DFT results

tetragonal In2SnTe in I-42d by Boltzmann equation in r2SCAN (remark: without scattering by electrons) → ratio of largest to smallest principal lattice thermal conductivity at 300 K from the phonon Boltzmann equation at the r²SCAN level 1.07, minimum principal component of κ_ph(300 K) from the BTE at the r²SCAN level 3.97 W/m-K, lattice thermal conductivity (κ_xx + κ_yy + κ_zz)/3 at 300 K (r2SCAN, BTE) 4.16 W/m-K, mean phonon thermal conductivity κ_ph at 300 K and 20 nm grain size calculated with the r2SCAN functional 1.16 W/m-K